Simulation summary

compound	space group	case	method	remark	result
clinopyroxene CaZnGe$_2$O$_6$	C2/c, monoclinic	-	DFT (r2SCAN)	-	ε$_∞$ 3.48; ε$_{ion}$ 6.61; optical refractive index 1.87; double refraction 0.043; reflectivity below the band gap 0.091; high-frequency polarizability α$_∞$ 12.9 Å³ per formula unit
Rb3ScCl6	Fm-3m	holes	HSE06 with spin–orbit coupling	-	thermoelectric power at 900 K and a carrier density of 1e+18 cm⁻³ 832 μV/K; thermoelectric power at 900 K and a carrier density of 1e+19 cm⁻³ 633 μV/K; thermoelectric power at 900 K and a carrier density of 1e+20 cm⁻³ 435 μV/K; thermoelectric power at 900 K and a carrier density of 1e+21 cm⁻³ 236 μV/K
LiAgIn$_2$Te$_4$	I-42m, tetragonal	-	DFT (r2SCAN)	-	net spin moment 0.00 μB per atom
YMoF$_6$	R-3, rhombohedral	-	r2SCAN+U	-	computed minimum direct band gap 5.11 eV
Y$_2$RuSi	Amm2, orthorhombic	-	DFT (r2SCAN)	-	computed band gap 0.00 eV
Hf$_5$Ge$_3$	P6$_3$/mcm, hexagonal	-	DFT (r2SCAN)	-	closest Hf–Ge contact distance 2.72 Å; minimum Hf–Hf interatomic distance 2.77 Å
NiIn(BO$_3$)$_2$	P-1, triclinic	-	r2SCAN+U	-	AFM–PM transition temperature T$_N$ 9.6 K; mean-field critical temperature 17 K; Curie–Weiss temperature -15 K; total magnon bandwidth W$_{mag}$ 11 meV; fastest spin-wave speed 4.6 km/s; lowest magnon propagation speed 1.0 km/s
rock-salt YN	Fm-3m	-	WC	-	aggregate compressional wave velocity V$_P$ 7.583 km/s; transverse acoustic velocity v$_T$ in polycrystalline form 4.642 km/s; θ$_D$^el 627.6 K
Ti$_2$CrRh(211) slab	P4/mmm, tetragonal	-	DFT (r2SCAN)	-	workfunction 3.72 eV
c-zirconium(IV) nitride(211) slab	-	terminated by half a layer of N, with N and Zr beneath	DFT (r2SCAN)	-	average surface formation energy 1.96 J m-2; half the trace of the mean surface stress tensor (tensile positive) -0.2 N/m
gamma-In2Se3	P61	-	r2SCAN+rVV10 and r2SCAN	signs depend on the cell's orientation	piezoelectric stress constant (e$_{14}$) -0.02 C m⁻²; piezoelectric stress constant (e$_{15}$) 0.04 C m⁻²; piezoelectric stress constant (e$_{31}$) -0.04 C m⁻²; piezoelectric stress constant (e$_{33}$) -0.23 C m⁻²
amorphous silicon-tellurium (26 at.% Si and 74 at.% Te)	-	-	r2SCAN+rVV10	a learned potential made the glass; this method failed its lab check; its conductivities tend to be low	AF thermal conductivity at 100 K 0.108 W/mK; AF thermal conductivity at 150 K 0.113 W/mK; AF thermal conductivity at 200 K 0.116 W/mK; AF thermal conductivity at 250 K 0.117 W/mK; AF thermal conductivity at 400 K 0.119 W/mK; AF thermal conductivity at 500 K 0.119 W/mK
K$_3$BI$_6$	C2/m, monoclinic	-	DFT (r2SCAN)	with spin-orbit coupling	formation energy with respect to competing phases 53 meV per atom
TiFe$_7$	Im-3m, cubic	-	DFT (r2SCAN)	-	modulus of elasticity in shear 43 GPa
MnSO$_3$·3H$_2$O	P2$_1$/c, monoclinic	-	r2SCAN+U+rVV10	without LO-TO splitting	top zone-centre optical mode 3460 cm-1
Ba$_2$PdAgSb$_2$	P-6m2, hexagonal	-	r2SCAN+rVV10	-	modulus of elasticity in shear 25.9 GPa; Young modulus 66.7 GPa; Poisson's coefficient ν 0.29; mass per unit volume 6.65 g/cm3; bulk modulus (K) 50.0 GPa; universal elastic anisotropy index 0.23
BiMgTi(PO4)3	R3c	-	DFT (r2SCAN)	-	average Bader charge of Bi 2.12 e; average Bader charge of Mg 1.79 e; average Bader charge of Ti 2.42 e; average Bader charge of P 3.88 e; average Bader charge of O -1.50 e
SnPtO$_4$	Cmmm, orthorhombic	-0.75% (100) biaxial strain	DFT (PBEsol)	-	computed band gap 0.00 eV
Mg$_5$Ag	Cm, monoclinic	-	DFT (r2SCAN)	-	volume-specific absorption cross-section σ$_{abs}$/V of a small sphere in H₂O (400–700 nm) 5.5 μm²/μm³; volume-specific absorption cross-section σ$_{abs}$/V of a small sphere in H₂O (700–1350 nm) 1.6 μm²/μm³
Au$_4$In$_3$Sb	Cmmm, orthorhombic	-	MACE-MPA-0 (machine-learned potential)	doubtful: it relaxed to a cell whose proportions differ from the given one's by over 8%	energy relative to the I4/mmm ordering 3.860 meV per atom
Si$_2$H$_6$Se	P4$_3$2$_1$2, tetragonal	-	DFT (r2SCAN)	-	r²SCAN bandgap excluding SOC 4.24 eV
C12H10O4PbS2	C2/c	-	r2SCAN+rVV10	-	2p-projected electron count per C site in the occupied bands 2.5; occupied C 2p band center relative to the valence band maximum -5.71 eV; 2p-projected electron count per O site in the occupied bands 4.1; occupied O 2p band center relative to the valence band maximum -4.89 eV; 3p-projected electron count per S site in the occupied bands 4.3; occupied S 3p band center relative to the valence band maximum -2.27 eV
monoclinic La8RuIrPt2	P2/m, no. 10	-	DFT (r2SCAN)	-	average Bader charge of La 1.12 e; average Bader charge of Ru -2.18 e; average Bader charge of Ir -2.36 e; average Bader charge of Pt -2.22 e
Nd$_4$Cu(TeO$_3$)$_5$Cl$_3$	C2, monoclinic	-	r2SCAN shifted to the HSE06 gap	-	static refractive index n(0) 1.99; ε$_∞$ 3.96; index of refraction n for 589 nm light 2.04; zero-frequency electronic birefringence Δn(0) 0.030; optical birefringence at 589 nm 0.041; reciprocal dispersive power 23